Calculated properties

When Hf$_2$V$_3$Rh in R-3m, No. 166 is calculated with GGA-PBEsol, the enthalpy of formation is -0.35 eV/atom.
When SrZnO$_2$ in P3$_1$21, No. 152 is calculated with BEEF-vdW, the enthalpy of formation is -2.16 eV/atom.
We ran rVV10 on a sheet of Hf2ZrTiSe8 in P2/m (1 layer) and found that its enthalpy of formation is -1.13 eV/atom.
When K$_6$H$_4$ClF in C2/m, No. 12 is calculated with HSE, the enthalpy of formation is -0.94 eV/atom.
We ran r²SCAN+U on Zn$_2$TiWO$_6$ in R3, No. 146 and found that its enthalpy of formation is -2.21 eV/atom.
When UNb$_3$ in P2$_1$/m, No. 11 is calculated with r²SCAN, the enthalpy of formation is 0.01 eV/atom.
We ran r²SCAN+rVV10 on La$_6$IrSb$_2$ in P-62m, No. 189 and found that its enthalpy of formation is -0.91 eV/atom.
When HgGe$_2$Bi$_2$ in P2$_1$/m, No. 11 is calculated with r²SCAN+rVV10, the enthalpy of formation is 0.05 eV/atom.
We ran r²SCAN+U on Rb$_2$MnV$_2$O$_7$ in P4$_2$/mnm, No. 136 and found that its enthalpy of formation is -2.39 eV/atom.
We ran r²SCAN on Ca$_2$MnIr$_3$Si$_4$ in P-4m2, No. 115 and found that its enthalpy of formation is -0.82 eV/atom.
When RbInS$_2$ in C2/c, No. 15 is calculated with vdW-DF3-opt2, the enthalpy of formation is -1.01 eV/atom.
When As$_{16}$Te$_3$ in R-3m, No. 166 is calculated with r²SCAN+rVV10, the enthalpy of formation is 0.03 eV/atom.
We ran rVV10 on VMo3S7Se in Cm and found that its enthalpy of formation is -0.92 eV/atom.
When K2Pb2Se2S in C2/m is calculated with r²SCAN+rVV10, the enthalpy of formation is -0.88 eV/atom.
When AuCu$_5$Sn$_2$ in I4/mmm, No. 139 is calculated with r²SCAN, the enthalpy of formation is 0.08 eV/atom.
When Ni$_2$Sb in P4/nmm, No. 129 is calculated with r²SCAN, the enthalpy of formation is -0.12 eV/atom.
We ran r²SCAN+rVV10 on InAsSe$_3$ in Fdd2, No. 43 and found that its enthalpy of formation is -0.41 eV/atom.
We ran r²SCAN on Ca$_3$Al$_4$Cd$_2$ in P-62m, No. 189 and found that its enthalpy of formation is -0.28 eV/atom.
When Hg$_6$SeTe$_5$ in P3m1, No. 156 is calculated with GGA-PBEsol, the enthalpy of formation is -0.14 eV/atom.
When garnet-type Mn$_3$Cr$_2$Ge$_3$O$_{12}$ is calculated with r²SCAN+U, the enthalpy of formation is -2.09 eV/atom.
We ran r²SCAN+rVV10 on K3RbCs4H8 in R-3m, No. 166 and found that its enthalpy of formation is -0.28 eV/atom.
We ran vdW-DF2 on LaNbS4 in P2/c (remark: doubtful: it includes the strain energy of another functional's geometry) and found that its enthalpy of formation is -1.64 eV/atom.
We ran r²SCAN+rVV10 on rock-salt GaTe and found that its enthalpy of formation is -0.23 eV/atom. When GaTe (C2/m) is measured, the formation enthalpy is -78 kJ/mol (298 K, calorimetry).
We ran GGA-PBEsol on BaCoRhP$_2$ in I-4m2, No. 119 and found that its enthalpy of formation is -0.95 eV/atom.